- P63/mmc Tc(10-10) on I4/mmm Ba4Sb2O(001): r²SCAN+rVV10 (remark: this method failed a lab check: work of separation) work of separation 1.47 J/m²
- film of C11b TaNi$_2$(110) on MAX-phase Zr$_2$InN(0001): r²SCAN+rVV10 work of separation 4.46 J/m², shortest distance across 2.63 Å, contact potential 0.31 eV